Calculated properties

crystal & symmetry & method & electron band mass [m0] \\
\hline
orthorhombic barium titanium sulfide & Cmc2_1, #36 & DFT-r2SCAN & 0.52 \\
monoclinic Br8Fe2Ni & C2/m, #12 & r²SCAN+U+rVV10 & 17.00 \\
tetragonal Ag2O2Sr & I4_1/amd, #141 & r²SCAN+D4 & 0.87 \\
cubic F6LiScTl2 & Fm-3m, #225 & DFT-r2SCAN & 0.46 \\